Simulation summary

Q: What does r²SCAN give for CsOH (Pnma)?
A: The centre of the most intense infrared absorption band is 3595 cm⁻¹, the intensity of the strongest IR band is 182 km/mol, the total infrared intensity is 888 km/mol and the maximum polar-mode LO frequency ω_LO is 3631 cm⁻¹.

Task: estimate the r2SCAN+rVV10 and r2SCAN result for Sr4TeS3 (R-3m).
Answer: centre of the most intense infrared absorption band 181 cm⁻¹, intensity of the strongest IR band 1500 km/mol, total infrared intensity 2481 km/mol and maximum polar-mode LO frequency ω_LO 275 cm⁻¹

Q: What does r2SCAN+rVV10 and r2SCAN give for MgHg2CdTe4 (I-42m)?
A: The centre of the most intense infrared absorption band is 248 cm⁻¹, the intensity of the strongest IR band is 360 km/mol, the total infrared intensity is 1334 km/mol and the maximum polar-mode LO frequency ω_LO is 260 cm⁻¹.

Task: estimate the r²SCAN result for CaP4 (P21/c).
Answer: centre of the most intense infrared absorption band 221 cm⁻¹, intensity of the strongest IR band 204 km/mol, total infrared intensity 968 km/mol and maximum polar-mode LO frequency ω_LO 463 cm⁻¹